DFT results

Q: What does r²SCAN give for Rb2Pt(CN)4 in Imma?
A: The hull distance is 0.0 meV atom⁻¹, the crystal binding energy relative to isolated atoms is 5.43 eV/atom, the crystal density is 3.36 g/cm3 and the formation energy with SOC is -0.267 eV/atom.

Task: estimate the r2SCAN+rVV10 result for SnGa2CdAs4 in No. 121 (at a temperature of 300 K).
Answer: 100 × F_cubic/F_harmonic at classical thermal displacements 17, four-phonon share of heat-carrying phonon scattering in per cent 13 and wave-like tunneling share of κL in percent 1

Q: What does r²SCAN give for a neutral Sc vacancy in Ca3Sc2Si3O12 in Ia-3d (Sc-rich)?
A: The energy of formation with atoms fixed at their unrelaxed positions is 16.15 eV and the ΔM_net is 1 μB.

Task: estimate the PBEsol result for AlScN2 in No. 115 (at 1.5 GPa).
Answer: (V − V0)/V0 -0.865 %

Q: What does r²SCAN give for Hf2Sb3Te in No. 58?
A: The E_f is -0.49 eV/atom.

Q: What does r²SCAN give for Al2InPd5Ca2 in No. 127?
A: The L* is 83, the a* (CIELAB colour) is 2, the CIELAB b* is 9 and the CIELAB chroma C* is 9.

Task: estimate the r²SCAN result for RuOF in No. 84.
Answer: Ru 4d orbital occupancy per atom 6.3, Ru 4d-band center vs. VBM (occupied states) -2.64 eV, O 2p orbital occupancy per atom 4.7, O 2p-band center vs. VBM (occupied states) -6.00 eV, F 2p orbital occupancy per atom 5.6 and F 2p-band center vs. VBM (occupied states) -7.04 eV

Q: What does r²SCAN give for Be2Ni2P in No. 164?
A: The magnetic moment is 0.00 Bohr magnetons per atom.

Q: What does r2SCAN with HSE06 band edges give for the N_i defect in o-Zr3N4 (remark: further charges may be stable)?
A: The number of unpaired spins in charge state +3 is 0.00, the number of unpaired spins in charge state +2 is 1, the number of unpaired spins in charge state +1 is 0.00, the number of unpaired spins in charge state -1 is 0.00 and the number of unpaired spins in charge state -3 is 0.00.

Task: estimate the r²SCAN result for Cu5Si2Se7 in No. 5.
Answer: plasma frequency ωp 1.77 eV, root-mean-square Fermi velocity 2.32 ×10⁵ m/s, product of resistivity and mean free path 40.0 ×10⁻¹⁶ Ω m², minimum plasma frequency 1.38 eV, largest principal value of ωp 2.02 eV and ρ × λ (best axis) 30.7 ×10⁻¹⁶ Ω m²

Q: What does r2SCAN+rVV10 give for NiNb2S6 in No. 12?
A: The Ni 3d partial density of states at the Fermi level per eV per Ni atom is 0.14, the Nb 4d partial density of states at the Fermi level per eV per Nb atom is 0.37 and the S 3p partial density of states at the Fermi level per eV per S atom is 0.084.

Q: What does r²SCAN give for V13Mo3 in Amm2?
A: The DOS at EF is 1.22 per eV per atom.